PBEsol+DMFT run on C15 ScNi₂, under uniaxial strain of -2% in the [001] direction finished: Sommerfeld constant = 4.779 mJ/(mol K²)
r2SCAN run on Sr2CaAu (space group Cmcm) finished: energy above hull (E_hull) = 25 meV per atom, cohesive energy = 2.72 eV atom⁻¹, Fermi-level density of states = 1.05 per eV per atom, bare Sommerfeld coefficient = 9.88 mJ/(mol K²), ρ = 4.44 g/cm3, formation enthalpy with spin-orbit coupling = -0.453 eV atom⁻¹
PBEsol+DMFT run on RhNiZn₂ (space group Fm3̄m, no. 225) finished: Sommerfeld constant = 4.728 mJ/(mol K²)
r2SCAN+rVV10 run on AsP (space group P2/m, no. 10) finished: energy above hull (E_hull) = 37 meV per atom, cohesive energy = 3.27 eV atom⁻¹, Fermi-level density of states = 0.03 per eV per atom, bare Sommerfeld coefficient = 0.16 mJ/(mol K²), ρ = 4.00 g/cm3
r2SCAN run on co-substituted PtGa (Cu on 1/12 Pt sites, Al on 4/12 Ga sites) finished: ΔV/V on formation from the elements = -11.2 %, heat of formation (ΔH_form) = -0.786 eV/atom, energy relative to the lowest-energy decomposition products = 0.0015 eV/atom
r2SCAN with the coupling to phonons run on Pt finished: Sommerfeld constant γ from r2SCAN = 7.66 mJ/(mol K²) [measured: Sommerfeld coefficient 6.7 mJ/(mol K²) (calorimetry)]
r2SCAN run on Mg₃Ir₃Ga₂ (space group Immm, no. 71) finished: cohesive energy = 4.44 eV atom⁻¹, Fermi-level density of states = 0.31 per eV per atom, bare Sommerfeld coefficient = 5.76 mJ/(mol K²), ρ = 10.9 g/cm3, formation enthalpy with spin-orbit coupling = -0.401 eV atom⁻¹
r2SCAN run on AgSnTeO6 (space group C2/c) finished: lattice vibrational entropy at 50 K = 14.4 J/(mol K), lattice vibrational entropy at 100 K = 48.6 J/(mol K), lattice vibrational entropy at 200 K = 117.0 J/(mol K), lattice vibrational entropy at 298 K = 177.3 J/(mol K), lattice vibrational entropy at 600 K = 309.6 J/(mol K), lattice vibrational entropy at 1000 K = 418.5 J/(mol K)
PBEsol+DMFT run on Y₃TiSn₂N₂ (space group P3m1, no. 156) finished: Sommerfeld constant = 9.968 mJ/(mol K²)
PBEsol+DMFT run on orthorhombic CrB finished: Sommerfeld constant = 4.094 mJ/(mol K²)
r2SCAN run on Y₄PdCu₂Zn (space group R3̄m, no. 166) finished: energy above hull (E_hull) = 19 meV per atom, cohesive energy = 4.16 eV atom⁻¹, Fermi-level density of states = 0.54 per eV per atom, bare Sommerfeld coefficient = 10.16 mJ/(mol K²), ρ = 6.34 g/cm3
a learned potential, harmonic, at constant volume, without any electrons' part, on a structure that the potential relaxed and DFT didn't run on PbLaNiNbO6 (space group P-1) finished: MLIP harmonic CV(298 K) = 203 J/(mol K)
r2SCAN run on CaLaCuAl₇ (space group P4mm, no. 99) finished: energy above hull (E_hull) = 3 meV per atom, cohesive energy = 3.88 eV atom⁻¹, Fermi-level density of states = 0.25 per eV per atom, bare Sommerfeld coefficient = 5.9 mJ/(mol K²), ρ = 3.57 g/cm3
PET-MAD, harmonic, on a structure that the potential relaxed and DFT didn't run on ZnPtS2 (space group P42/mmc) finished: edge ratio ν_high/ν_low of the lowest-lying vibrational band gap predicted by an ML potential (1 for a gapless spectrum) = 1.54, MLIP zero-point energy E_ZPE = 41.4 meV per atom, vibrational entropy at 298 K from a machine-learning potential = 117.6 J/(mol K)
r2SCAN run on amorphous Fe57Co21Ta12Mo10 (remark: a learned potential made the glass) finished: lattice vibrational entropy at 300 K = 3.79 k_B per atom, vibrational zero-point energy = 34.2 meV per atom
r2SCAN run on Ga₃AlBP₅ (space group Imm2, no. 44) finished: lowest zone-centre optic mode frequency (negative when imaginary) = 79.31 cm⁻¹, αV/3 (300 K) = 4.179 ppm/°C, macroscopic Grüneisen parameter at 300 K = 0.665, Cp at 300 K = 206.6 J/(mol K), S_298.15 = 224.5 J/(mol K)